First-principles data

Calculations on chromium(III) oxychloride (CrOCl) [Pmmn, orthorhombic] with HSE06+D3 yield a unit cell volume (Z = 2) of 93.36 Å³. Calculations on Ba4 Cu1 Zn3 [Pmm2, orthorhombic] with r2SCAN yield a unit cell volume (Z = 1) of 273.0 Å³. With PET-OMat-S (machine-learned potential), we obtain for Mg2 Mn2 S3 Te1 [R3m, rhombohedral] a unit cell volume (hexagonal axes, 24 atoms) of 602.9 Å³. With HSE12+SOC, we obtain for Co1 Ge1 Pt1 Si3 [R3m, rhombohedral] a unit cell volume (hexagonal axes, Z = 3) of 258.9 Å³ and a volume per atom of 14.38 Å³. Calculations on Sn1 Ta1 [I4/mmm, tetragonal] with r2SCAN yield a unit cell volume of 179.3 Å³, a number of formula units Z of 4 and a volume per atom of 22.41 Å³. Calculations on Na2 P2 Th1 [P-3m1, trigonal] with HSE06 yield a unit cell volume of 122.2 Å³ and a number of atoms in the cell of 5. Calculations on Ge3 Ni2 Sn1 [Pn-3m, cubic] with r2SCAN yield a unit cell volume of 198.7 Å³, a number of formula units Z of 2 and a volume per atom of 16.56 Å³. Calculations on Hf1 N2 Ta1 [P-6m2, hexagonal] with LAK yield a unit cell volume of 46.17 Å³ and a number of formula units Z of 1. With PBE, we obtain for Mg1 O2 Zn1 [P3m1, trigonal] a unit cell volume of 49.11 Å³ and a number of formula units Z of 1. With r2SCAN, we obtain for CdHg3S3Se [Amm2] a unit cell volume of 427.6 Å³ and a number of formula units Z of 2. Calculations on C3 Gd8 S6 [P-31m, trigonal] with PBE yield a unit cell volume (Z = 1) of 367.5 Å³ and a volume per atom of 21.62 Å³. Calculations on Hf1 Sn1 Te4 [P2/m, monoclinic] with PBE+D3(BJ) yield a unit cell volume of 183.4 Å³ and a number of formula units Z of 1.